We ran DFT (r2SCAN) on Al₁₂GaY₄ [Im3̄m] and found that its electronic density of states at the Fermi level N(E_F) is 0.38 per eV per atom.
We ran PET-MAD-S 1.6 (machine-learned potential) on BeHg₄S₃Te₂ [R3m] and found that its softest optical mode frequency at q = 0 (negative if unstable) is 17.68 cm-1.
We ran DFT (r2SCAN) on AgCaPdY [F4̄3m] and found that its lightness in the CIE L*a*b* color space is 79, its colour parameter a* is 0.00, its b* value is 23 and its CIELAB chroma C* is 23.
When BaNiO₂ [P3₁21] (uud state) is calculated with LDA+U, the magnetic moment per atom is 0.2 μ_B/atom.
We ran DFT (r2SCAN) on Sc₁₃Zr₃ [Amm2] (remark: metallic, and in good metals electrons carry most of the heat) and found that its K/μ is 1.60, its v_l is 5.62 km s⁻¹, its v_t is 3.28 km s⁻¹, its Debye-averaged speed of sound is 3.64 km s⁻¹, its Debye temperature is 373 K and its lower limit of lattice thermal conductivity is 0.80 W/mK.
When BaCaLi₂P₂ [P3̄m1] (at T = 300 K) is calculated with DFT (r2SCAN), the lattice contribution to the thermal conductivity is 1.6 W/mK, the isotopically pure lattice thermal conductivity is 1.6 W/mK, the κ_lat (grain size 100 nm) is 1.2 W/mK, the lattice component of thermal diffusivity is 0.93 mm²/s, the C_V is 1.68 MJ/(m³ K) and the heat-capacity-weighted mean anharmonic linewidth relative to frequency (%) is 5.1.
When BaFeAgP [P4/nmm] is calculated with DFT (r2SCAN), the principal component of the electric field gradient at the silver site is 14.4 ×10²¹ V/m², the (V_xx − V_yy)/V_zz at the Ag site is 0.01, the principal component of the electric field gradient at the phosphorus site is 0.38 ×10²¹ V/m² and the (V_xx − V_yy)/V_zz at the P site is 0.64.
We ran DFT (r2SCAN) on F₆IRb [R3̄m] and found that its threshold energy for strong absorption (10 per micrometer) is 4.304 eV, its reflectance R at λ = 589 nm is 7.102 %, its refractive index at 589 nm is 1.727, its extinction coefficient at 589 nm is 0.000, its refractive index at 193 nm is 1.615 and its extinction coefficient at 193 nm is 0.000.
We ran DFT (r2SCAN) on Al₂FeNi₉ [P4/mmm] and found that its lightness in the CIE L*a*b* color space is 86, its colour parameter a* is -2, its b* value is 3 and its CIELAB chroma C* is 4.
We ran r²SCAN+rVV10 shifted to the HSE06 gap on BClS [Pnma] and found that its refractive index n_a at 589 nm is 2.11, its index of refraction along b at a wavelength of 589 nm is 2.17 and its refractive index n in the crystallographic c direction at λ = 589 nm is 2.22.
We ran DFT (r2SCAN) on As₄BaPdTi₂ [P6₃/mmc] and found that its crystallographic density D_x is 6.25 g cm⁻³, its ΔE vs. competing phases is 313 meV atom⁻¹, its cohesive energy per atom is 4.05 eV per atom and its total density of states (TDOS) at E_F is 0.70 per eV per atom.
When Ti2WSi6 [C222] is calculated with DFT (r2SCAN), the shear modulus is 151 GPa, the elastic modulus (E) is 353 GPa, the Poisson's ratio is 0.17, the crystallographic density D_x is 6.04 g cm⁻³, the bulk modulus of elasticity is 177 GPa and the universal anisotropic index is 0.11.
We ran vdW-DF3-opt1 on S₂Se₄TaW₂ [P3m1] and found that its average DOS within approximately ±0.2 eV of the Fermi level is 0.442 states/eV per atom.
When NaPtRbS₂ [Cmc2₁] is calculated with DFT (r2SCAN), the conduction-band density-of-states effective mass is 3.2 m₀, the effective density of states at the conduction band edge at 300 K is 1.5e+20 per cm³, the splitting between the lowest and second-lowest conduction bands is 0.18 eV, the hole effective mass m_p* is 1.3 m₀, the density of states effective mass of holes is 4.2 m₀ and the N_v at 300 K is 2.2e+20 per cm³.
We ran PET-OMat-S (machine-learned potential) on BaBiSr [I4/mmm] and found that its ΔE_f is -0.7 eV per atom.
When Gd₂O₇Si₂ [P1̄] is calculated with r²SCAN, with HSE06's ε∞, the static ε_r is 13.
We ran r²SCAN+U on La₃O₇W [P2₁/m] and found that its energy to create one oxygen vacancy on a crystal facet is 5.25 eV.
We ran r²SCAN with HSE06 band edges on a missing N atom (VN) in LaMg₂N₄Nb [Pmn2₁] (4b (0.22, 0.66, 0.61)) (remark: further charges may be stable) and found that its zero-phonon energy for electron capture at a centre of charge +2 is 2.46 eV, its lattice reorganization energy λ (e⁻ capture, initial q = +2) is 0.50 eV, its mean energy of the phonons coupled to electron capture by a center of charge +2 is 50 meV, its Huang–Rhys factor S (lower bound, electron capture, q = +2) is 10.0, its classical barrier height E_b for radiationless electron capture at defect charge +2 is 1.94 eV and its photoluminescence peak energy for radiative recombination of a conduction-band electron with the defect in charge state +2 is 1.96 eV.
When a random solid solution of Cu₂Cd₀.₇₅Mn₀.₂₅SiS₄ [Pmn2₁] is calculated with DFT (r2SCAN), the ΔE_f is -0.7 eV per atom.
We ran hybrid DFT (HSE06) on a (110) slab of chalcopyrite As₂CdGe (terminated by As over CdGe, from the bulk band edges) and found that its surface electron affinity is 4.6 eV.
When BaB2PbO6 [R-3] (+2% biaxial strain in the (10-10) plane) is calculated with MACE-MPA-0 (machine-learned potential), the E_strain is 4.338 meV atom⁻¹ and the ⟨σ_∥⟩ (tension positive) is 2.397 GPa.
When AsCo₂Te₂ [P6₃/mmc] is calculated with r²SCAN+rVV10, the hyperbolic bandwidth is 0.00 eV and the average imaginary part of the interband relative permittivity (800–2500 nm) is 31.
We ran DFT (r2SCAN) on GaO₇SbY₂ [Imma] and found that its principal component of the electric field gradient at the gallium site is -5.80 ×10²¹ V/m², its (V_xx − V_yy)/V_zz at the Ga site is 0.71, its absolute value of the nuclear quadrupole coupling constant of gallium is 24.0 MHz, its highest-frequency Ga NQR line is 12.9 MHz, its principal component of the electric field gradient at the antimony site is 13.7 ×10²¹ V/m² and its (V_xx − V_yy)/V_zz at the Sb site is 0.31.
We ran r²SCAN+rVV10 with HSE06 band edges on Nb on the Cu site (NbCu) in AgCu₂NbSe₄ [P4̄2m] (in the growth limit that most favours this defect) and found that its E_form (E_F at midgap) is 3.11 eV.